DFT results

Within PBEsol, SnGe3 (Pmn21) is found to have a unit cell volume of 204.8 Å³ and a number of atoms in the cell of 8. Ti4Nb2HgB10O2 (P-6m2) was studied in r2SCAN, where its unit cell volume (Z = 1) equals 192.1 Å³. Within HSE06, LaYCu2O6 (R32) is found to have a unit cell volume (hexagonal axes) of 331.4 Å³ and a number of atoms in the cell of 30. Within PBE, wurtzite InAs (P63mc) is found to have a unit cell volume of 118.4 Å³, a number of atoms in the cell of 4 and a volume per atom of 29.60 Å³. Within r2SCAN, Au2BiP2 (Cmcm) is found to have a unit cell volume (20 atoms) of 422.8 Å³. Within r2SCAN, MnFe2CoB2 (Cmm2) (remark: doubtful) is found to have a unit cell volume of 221.6 Å³ and a number of formula units Z of 4. Within r2SCAN, Y2(CN2)NCl (Cmmm) is found to have a unit cell volume (Z = 4) of 438.2 Å³ and a volume per atom of 15.65 Å³. Within r2SCAN, Ti4MoGe3 (I4/mcm) is found to have a unit cell volume of 501.8 Å³, a number of formula units Z of 4 and a volume per atom of 15.68 Å³. CaB2HfO6 (R-3c) was studied in r2SCAN+rVV10, where its unit cell volume (hexagonal axes, 60 atoms) equals 673.6 Å³. PdNiSi2 (P21/m) was studied in PBE, where its unit cell volume (8 atoms) equals 109.5 Å³. Within LDA, Cd2Zn2S3Se (P3m1) is found to have a unit cell volume of 177.1 Å³ and a number of formula units Z of 1. SrTiP2O8 (P-3) was studied in vdW-DF3-opt1, where its unit cell volume (12 atoms) equals 147.9 Å³. Within r2SCAN, Zr4BN3 (Pm-3m) is found to have a unit cell volume (8 atoms) of 101.0 Å³ and a volume per atom of 12.63 Å³. Ba3As2S8 (P-3m1) was studied in LAK, where its unit cell volume equals 362.9 Å³, its number of atoms in the cell equals 13 and its volume per atom equals 27.92 Å³. Within optB88-vdW, Hf2Zr2C3As (R-3m) is found to have a unit cell volume (hexagonal axes, Z = 3) of 349.8 Å³. WRu2Pt (Fm-3m) was studied in PBEsol, where its unit cell volume equals 232.2 Å³ and its number of formula units Z equals 4. Within r2SCAN+rVV10, CoTeO3 (Pnma) (remark: not the ground state) is found to have a unit cell volume of 236.5 Å³ and a number of formula units Z of 4. W3MoSe12 (P4mm) was studied in PBEsol, where its unit cell volume (16 atoms) equals 517.8 Å³ and its volume per atom equals 32.36 Å³. Within r2SCAN, CuBeAlWN4 (I-4) is found to have a unit cell volume of 166.1 Å³, a number of formula units Z of 2 and a volume per atom of 10.38 Å³. Cu2ZnSnSe3S (P1) was studied in r2SCAN, where its unit cell volume equals 177.9 Å³ and its number of formula units Z equals 1. Within r2SCAN, Cr2WMoO8 (C2) is found to have a unit cell volume (24 atoms) of 246.7 Å³. Hf2MnFe (Fm-3m) was studied in r2SCAN, where its unit cell volume equals 273.9 Å³ and its number of formula units Z equals 4. Hf2ZrO6 (P-3m1) was studied in PET-MAD-S 1.6 (machine-learned potential), where its unit cell volume (9 atoms) equals 97.30 Å³. C7Sn (Cm) was studied in PBEsol, where its unit cell volume (Z = 2) equals 164.9 Å³.